Simulation summary

- LiCu₄Sn (F4̄3m, no. 216): r²SCAN mass per unit volume 7.61 g/cm^3, formation energy with respect to competing phases 38 meV/atom, cohesive energy (E_coh) 3.50 eV/atom, total DOS at the Fermi energy 0.47 per eV per atom
- PdU₂S₄(011) (Fdd2, no. 43), S termination above S and U, from the bulk band edges: r²SCAN surface electron affinity χ 4.8 eV
- NbCu3 (P4/mmm): BEEF-vdW lowest zone-center optical phonon frequency (negative if imaginary) 120.5 cm^-1
- β-Al₂TiO₅ (Cmcm, no. 63): vdW-DF-C09 hole eff. mass (directional harmonic avg.) 1.039 m₀
- ZrTaGa (Imma, no. 74): r²SCAN average volume per atom 19 Å³/atom
- C₃₂H₂₈F₆N₈O₄Zn (P1̄, no. 2): r2SCAN+rVV10 nitrogen 2p occupation number per atom 3.4, centroid of the occupied N 2p PDOS (E_VBM = 0) -4.47 eV, hydrogen 1s occupation number per atom 0.7, centroid of the occupied H 1s PDOS (E_VBM = 0) -5.73 eV, fluorine 2p occupation number per atom 5.1, centroid of the occupied F 2p PDOS (E_VBM = 0) -5.90 eV
- Sn₃TeSe₈ (R3̄m, no. 166): vdW-DF-cx average volume per atom 27 Å³/atom
- La₂Ir₄InGa₃ (P4̄m2, no. 115): r²SCAN absorptive part ε2 of the interband dielectric function averaged from 800 to 2500 nm 31
- Ag₂BeSnSe₄ (I4̄, no. 82), at 300 K: r2SCAN+rVV10 50% thermal conductivity accumulation frequency 32 cm^-1, 90% thermal conductivity accumulation frequency 78 cm^-1
- Rb₃CeAc₂Se₆ (C2/m, no. 12): r2SCAN+rVV10 shifted to the HSE06 gap E_onset (direct absorption, α = 1/μm) 4.99 eV, calculated optical absorption onset relative to Eg 1.82 eV, E_onset (direct absorption, α = 10/μm) 5.27 eV, α_dir(589 nm) 0.00 per μm, ideal solar cell efficiency for a 0.5 μm thick absorber with direct absorption only 0.5 %
- Sn₂PbSi₅ (P4̄2m, no. 111), -2.25% uniaxial strain along [001]: GGA-PBEsol (remark: without LO-TO splitting) highest optical phonon frequency at Γ 424 cm^-1
- Ti₂Ru₃As₂(101̄1) (R3m, no. 160), a half-occupied layer of As termination above Ru, Ti, Ru, As and Ru: r²SCAN work function Φ 4.1 eV